Computed values

Calculations on Mo$_2$NiPd$_6$ in #69 with DFT (r2SCAN) yield an energy above the convex hull of 37 meV per atom, a crystal binding energy relative to isolated atoms of 4.55 eV per atom, a Fermi-level density of states of 0.83 per eV per atom, a band value of the electronic specific heat coefficient of 17.55 mJ/(mol K²) and a crystallographic density D$_x$ of 11.3 g/cm3.
Calculations on TaNiCu$_2$ in #59 with PBEsol+DMFT yield a Sommerfeld coefficient γ of 6.448 mJ/(mol K²).
Calculations on W4Mo3 in R-3m with PBEsol+DMFT yield a Sommerfeld coefficient γ of 8.050 mJ/(mol K²).
Calculations on Mg2Rh3Ge2 in R3m with DFT (r2SCAN) yield an energy above the convex hull of 59 meV per atom, a crystal binding energy relative to isolated atoms of 4.49 eV per atom, a Fermi-level density of states of 0.54 per eV per atom, a band value of the electronic specific heat coefficient of 8.96 mJ/(mol K²) and a crystallographic density D$_x$ of 7.73 g/cm3.
With r2SCAN+rVV10, we obtain for Na$_2$PaNpTe$_4$ in #10 an energy above the convex hull of 11 meV per atom, a crystal binding energy relative to isolated atoms of 4.21 eV per atom, a Fermi-level density of states of 0.29 per eV per atom, a band value of the electronic specific heat coefficient of 5.44 mJ/(mol K²), a crystallographic density D$_x$ of 6.64 g/cm3 and a heat of formation with spin-orbit effects included of -1.165 eV per atom.
Calculations on La$_6$RhP$_2$S$_3$ in #12 with r2SCAN+rVV10 yield an energy above the convex hull of 56 meV per atom, a crystal binding energy relative to isolated atoms of 5.91 eV per atom, a Fermi-level density of states of 0.43 per eV per atom, a band value of the electronic specific heat coefficient of 12.1 mJ/(mol K²) and a crystallographic density D$_x$ of 5.75 g/cm3.
With PET-MAD, harmonic, on a structure that the potential relaxed and DFT didn't, we obtain for MgZnBeO$_3$ in #9 an ω$_{upper}$/ω$_{lower}$ of the lowest phonon gap (MLIP, 1 if none) of 1, a ZPE (MLIP) of 81.5 meV per atom and a MLIP vibrational entropy S$_{vib}$ at 298 K of 88.2 J/(mol K).
Calculations on Ba3YIn2O4 in P-421m with a learned potential, harmonic, at constant volume, without any electrons' part, on a structure that the potential relaxed and DFT didn't yield a lattice specific heat C$_v$ at 298 K (harmonic phonons, ML potential) of 226 J/(mol K).
With a learned potential, quasi-harmonic to first order, at constant pressure, without any electrons' part, on a structure that the potential relaxed and DFT didn't, we obtain for Sc$_3$Al in #194 a C$_p$ at 300 K (MLIP) of 94.4 J/(mol K).
Calculations on BaRhGe3 in Fmm2 with PBEsol+DMFT yield a Sommerfeld coefficient γ of 4.385 mJ/(mol K²).
With DFT (r2SCAN), we obtain for Ni3PdN in Cmmm an energy above the convex hull of 42 meV per atom, a crystal binding energy relative to isolated atoms of 4.54 eV per atom, a Fermi-level density of states of 0.95 per eV per atom, a band value of the electronic specific heat coefficient of 11.15 mJ/(mol K²) and a crystallographic density D$_x$ of 9.20 g/cm3.
Calculations on Zr$_4$Rh$_7$Si$_6$ in #229 (temperature: 300) with PET-MAD, anharmonic (SCPH), at 300 K, on a structure that the potential relaxed and DFT didn't yield a volume at 300 K from SCPH with a machine-learned potential of 15.31 Å³/atom and a S$_{vib}$ (300 K, SCPH, MLIP) of 476 J/(mol K).
With PBEsol+DMFT, we obtain for rutile MoO2 in P42/mnm a Sommerfeld coefficient γ of 2.670 mJ/(mol K²).
With DFT (r2SCAN), we obtain for ScRh$_4$ZnGa$_2$ in #123 an energy above the convex hull of 0.0 meV per atom, a crystal binding energy relative to isolated atoms of 4.99 eV per atom, a Fermi-level density of states of 0.19 per eV per atom, a band value of the electronic specific heat coefficient of 3.52 mJ/(mol K²) and a crystallographic density D$_x$ of 9.78 g/cm3.
Calculations on Ba6Ca7 in R-3m with DFT (r2SCAN) yield a crystal binding energy relative to isolated atoms of 2.07 eV per atom, a Fermi-level density of states of 0.70 per eV per atom, a band value of the electronic specific heat coefficient of 21.4 mJ/(mol K²) and a crystallographic density D$_x$ of 2.53 g/cm3.
With DFT (r2SCAN), we obtain for La2MnPt3Ge4 in P-4m2 an energy above the convex hull of 0.0 meV per atom, a crystal binding energy relative to isolated atoms of 5.33 eV per atom, a Fermi-level density of states of 0.41 per eV per atom, a band value of the electronic specific heat coefficient of 9.6 mJ/(mol K²), a crystallographic density D$_x$ of 10.26 g/cm3 and a heat of formation with spin-orbit effects included of -0.955 eV per atom.